Cu2 S1 Se2 Si1 (space group Cmc21, no. 36), (110) surface, SiSeS termination above Cu, from the bulk band edges
functional: HSE06
valence band maximum below the vacuum level: 5.74 eV

As4 La8 P1 S3 (space group R-3m, no. 166)
functional: r2SCAN+rVV10
bulk modulus B0: 78 GPa

cesium rubidium lead bromide CsRbPb2Br6 (space group Pmn21, no. 31)
functional: PET-OMat-S+D3(BJ) (machine-learned potential)
heat of formation: -1.56 eV/atom

Bi1 In2 Sb1 Se4 (space group P2/m, no. 10)
functional: PBEsol
lowest optical phonon frequency at Γ (imaginary shown as negative): 42.64 cm^-1

lead uranium sulfide Pb2U3S8 (space group C2/m, no. 12)
functional: r2SCAN+rVV10
saturation magnetic polarisation Js: 0.19 T
electron spin polarisation at εF: 100 %

YGa0.5Sc0.5O3/PbSn0.25Ti0.75O3 on SrTiO3(001)
functional: a dielectric-dependent hybrid + spin-orbit coupling
VBM of YGa0.5Sc0.5O3 relative to PbSn0.25Ti0.75O3: -1.140 eV
calculated bandgap of YGa0.5Sc0.5O3: 6.935 eV
calculated bandgap of PbSn0.25Ti0.75O3: 2.545 eV

Ta5Pt (space group C2/m), +0.75% biaxial strain in the (100) plane
functional: PBEsol
lowest optical phonon frequency at Γ (imaginary shown as negative): 101.1 cm^-1

scandium tantalate (ScTaO4) (space group P21, no. 4), +1.5% shear deformation between [100] and [010]
functional: PBEsol
energy difference ΔE with respect to the unstrained lattice: 1.101 meV per atom
shear stress τ: 2.185 GPa